At the r²SCAN level, USTe [P4/nmm] (remark: another spin order may be lower) shows a total magnetic moment per formula unit of 2.00 μB.